When In₀.₅Al₀.₄₃₇₅Ga₀.₀₆₂₅P/ZnSe, (110) orientation, at the in-plane lattice constant of Ge is calculated with HSE06 + spin-orbit coupling, the barrier height for holes going from the first layer to the second layer is 0.234 eV, the theoretical band gap Eg of the first layer is 2.165 eV and the theoretical band gap Eg of the second layer is 2.319 eV.

We ran a dielectric-dependent hybrid + spin-orbit coupling on PbTiO₃/NaSbO₃, (001) orientation, at the in-plane lattice constant of CaTiO₃ and found that its barrier height for holes going from the first layer to the second layer is 2.42 eV, its theoretical band gap Eg of the first layer is 2.16 eV and its theoretical band gap Eg of the second layer is 3.93 eV.

We ran HSE06 + spin-orbit coupling on GaAs/Si0.03125Ge0.84375Sn0.125 on Ge(110) and found that its barrier height for holes going from the first layer to the second layer is -0.831 eV, its theoretical band gap Eg of the first layer is 1.306 eV and its theoretical band gap Eg of the second layer is 0.308 eV.

We ran a dielectric-dependent hybrid + spin-orbit coupling on BaₓPb₁₋ₓTiO₃ (x = 0.5)/Y₀.₅Bi₀.₅Al₀.₂₅Sc₀.₇₅O₃, (001) orientation, at the in-plane lattice constant of LSAT and found that its barrier height for holes going from the first layer to the second layer is -0.022 eV, its theoretical band gap Eg of the first layer is 2.378 eV and its theoretical band gap Eg of the second layer is 4.042 eV.

We ran a dielectric-dependent hybrid + spin-orbit coupling on CaHfO3/PbHf0.25Sn0.75O3 on PbHf0.25Sn0.75O3(001) and found that its barrier height for holes going from the first layer to the second layer is -0.946 eV, its theoretical band gap Eg of the first layer is 6.550 eV and its theoretical band gap Eg of the second layer is 3.796 eV.

We ran HSE06 + spin-orbit coupling on In0.1875Al0.375Ga0.4375N/In0.0625Ga0.9375N on GaN(0001) (remark: this method failed a lab check: barrier for holes) and found that its barrier height for holes going from the first layer to the second layer is -0.155 eV.

As measured, the interface of GaAs with In0.5Al0.5P has a valence band offset of 0.62 eV (GaAs's edge is the higher). When GaAs/InₓAl₁₋ₓP (x = 0.5), (110) orientation, at the in-plane lattice constant of GaAs is calculated with HSE06 + spin-orbit coupling, the barrier height for holes going from the first layer to the second layer is 0.750 eV, the theoretical band gap Eg of the first layer is 1.30 eV and the theoretical band gap Eg of the second layer is 2.17 eV.

We ran a dielectric-dependent hybrid + spin-orbit coupling on KₓNa₁₋ₓNbO₃ (x = 0.5)/SrZrO₃, (001) orientation, at the in-plane lattice constant of BaTiO₃ and found that its barrier height for holes going from the first layer to the second layer is 0.525 eV, its theoretical band gap Eg of the first layer is 2.956 eV and its theoretical band gap Eg of the second layer is 5.901 eV.

We ran a dielectric-dependent hybrid + spin-orbit coupling on CaSnO₃/PbSnₓTi₁₋ₓO₃ (x = 0.25), (001) orientation, at the in-plane lattice constant of SrTiO₃ and found that its barrier height for holes going from the first layer to the second layer is -1.84 eV, its theoretical band gap Eg of the first layer is 5.19 eV and its theoretical band gap Eg of the second layer is 2.54 eV.

When ZnₓMg₁₋ₓTe (x = 0.625)/InₓAl₁₋ₓSb (x = 0.1875), (110) orientation, at the in-plane lattice constant of InP₀.₅₆₂₅Sb₀.₄₃₇₅ is calculated with HSE06 + spin-orbit coupling, the barrier height for holes going from the first layer to the second layer is -0.804 eV, the theoretical band gap Eg of the first layer is 2.273 eV and the theoretical band gap Eg of the second layer is 1.358 eV.

When β-(AlₓGa₁₋ₓ)₂O₃ (x = 0.625)/β-Al₁.₅In₀.₂₅Ga₀.₂₅O₃, (010) orientation, at the in-plane lattice constant of β-Ga₂O₃ is calculated with a dielectric-dependent hybrid + spin-orbit coupling (remark: this method failed a lab check: barrier for holes), the barrier height for holes going from the first layer to the second layer is 0.123 eV.

We ran a dielectric-dependent hybrid + spin-orbit coupling on LaInO3/CaZrO3 on LaInO3(001) and found that its barrier height for holes going from the first layer to the second layer is 0.561 eV, its theoretical band gap Eg of the first layer is 4.780 eV and its theoretical band gap Eg of the second layer is 5.945 eV.

We ran HSE06 + spin-orbit coupling on In₀.₁₈₇₅Ga₀.₈₁₂₅As₀.₆₂₅Sb₀.₃₇₅/In₀.₃₇₅Ga₀.₆₂₅P₀.₃₇₅Sb₀.₆₂₅, (001) orientation, at the in-plane lattice constant of In₀.₇₅Ga₀.₂₅As and found that its barrier height for holes going from the first layer to the second layer is -0.029 eV and its theoretical band gap Eg of the first layer is 0.406 eV.

We ran a dielectric-dependent hybrid + spin-orbit coupling on BaTiO₃/SrZrₓHf₁₋ₓO₃ (x = 0.5), (001) orientation, at the in-plane lattice constant of BaTiO₃ and found that its barrier height for holes going from the first layer to the second layer is 0.792 eV, its theoretical band gap Eg of the first layer is 3.187 eV and its theoretical band gap Eg of the second layer is 6.088 eV.

When ZnSe/In₀.₄₃₇₅Ga₀.₅₆₂₅As₀.₃₁₂₅P₀.₆₈₇₅, (110) orientation, at the in-plane lattice constant of Ge is calculated with HSE06 + spin-orbit coupling, the barrier height for holes going from the first layer to the second layer is -0.709 eV, the theoretical band gap Eg of the first layer is 2.319 eV and the theoretical band gap Eg of the second layer is 1.588 eV.

When AlₓGa₁₋ₓN (x = 0.8125)/AlN, (0001) orientation, at the in-plane lattice constant of Al₀.₈₁₂₅Ga₀.₁₈₇₅N is calculated with HSE06 + spin-orbit coupling (remark: this method failed a lab check: barrier for holes), the barrier height for holes going from the first layer to the second layer is 0.074 eV.

We ran a dielectric-dependent hybrid + spin-orbit coupling on KNbO3/CaHf0.5Ti0.5O3 on NdScO3(001) and found that its barrier height for holes going from the first layer to the second layer is 0.309 eV, its theoretical band gap Eg of the first layer is 2.856 eV and its theoretical band gap Eg of the second layer is 4.736 eV.

We ran a dielectric-dependent hybrid + spin-orbit coupling on β-AlIn0.25Ga0.75O3/β-Ga2O3 on β-AlIn0.25Ga0.75O3(001) (remark: this method failed a lab check: barrier for holes) and found that its barrier height for holes going from the first layer to the second layer is -0.135 eV.

We ran a dielectric-dependent hybrid + spin-orbit coupling on β-Al₀.₂₅In₀.₂₅Ga₁.₅O₃/β-(AlₓGa₁₋ₓ)₂O₃ (x = 0.125), (2̄01) orientation, at the in-plane lattice constant of β-Al₀.₇₅In₀.₂₅GaO₃ (remark: this method failed a lab check: barrier for holes) and found that its barrier height for holes going from the first layer to the second layer is 0.0964 eV.

When K₀.₅Na₀.₅Ta₀.₂₅Nb₀.₇₅O₃/LaGaO₃, (001) orientation, at the in-plane lattice constant of K₀.₅Na₀.₅Ta₀.₂₅Nb₀.₇₅O₃ is calculated with a dielectric-dependent hybrid + spin-orbit coupling, the barrier height for holes going from the first layer to the second layer is 0.048 eV, the theoretical band gap Eg of the first layer is 3.202 eV and the theoretical band gap Eg of the second layer is 5.649 eV.

We ran a dielectric-dependent hybrid + spin-orbit coupling on the BiLu0.5Al0.5O3–KNb0.5Ta0.5O3 heterointerface, (001) orientation, at the in-plane lattice constant of SrTiO3 and found that its barrier height for holes going from the first layer to the second layer is 0.460 eV, its theoretical band gap Eg of the first layer is 3.419 eV and its theoretical band gap Eg of the second layer is 3.378 eV.

When AlₓGa₁₋ₓN (x = 0.1875)/InₓGa₁₋ₓN (x = 0.125), (0001) orientation, at the in-plane lattice constant of Al₀.₁₈₇₅Ga₀.₈₁₂₅N is calculated with HSE06 + spin-orbit coupling (remark: this method failed a lab check: barrier for holes), the barrier height for holes going from the first layer to the second layer is -0.301 eV.

When NaNbO₃/AgTaO₃, (001) orientation, at the in-plane lattice constant of SrTiO₃ is calculated with a dielectric-dependent hybrid + spin-orbit coupling, the barrier height for holes going from the first layer to the second layer is -0.717 eV, the theoretical band gap Eg of the first layer is 3.481 eV and the theoretical band gap Eg of the second layer is 3.285 eV.

We ran a dielectric-dependent hybrid + spin-orbit coupling on AgTaO₃/YScO₃, (001) orientation, at the in-plane lattice constant of YScO₃ and found that its barrier height for holes going from the first layer to the second layer is 0.640 eV, its theoretical band gap Eg of the first layer is 3.304 eV and its theoretical band gap Eg of the second layer is 6.718 eV.